When rhombohedral Mg$_4$Rh$_2$PtAu in R$\bar{3}$m (ε$_{biax}$ = +1% in the (0001) plane) is calculated with PBEsol+DMFT, the Sommerfeld coefficient is 3.192 mJ/(mol K²).

We ran PBEsol+DMFT on AgAuNi10 in C2/m and found that its Sommerfeld coefficient is 271.1 mJ/(mol K²).